| Compound | Space group | Theory | Main component Vzz of the EFG tensor at Zn [×10²¹ V/m²] | Main component Vzz of the EFG tensor at Cr [×10²¹ V/m²] | EFG asymmetry parameter η at the Cr site | Size of the Cr NMR quadrupolar coupling CQ [MHz] | Highest nuclear quadrupole resonance frequency of chromium [MHz] | Main component Vzz of the EFG tensor at S [×10²¹ V/m²] |
|---|---|---|---|---|---|---|---|---|
| spinel ZnCr2S4 | Fd-3m | r²SCAN | 0.00 | -0.85 | 0.00 | 3.08 | 1.54 | 3.10 |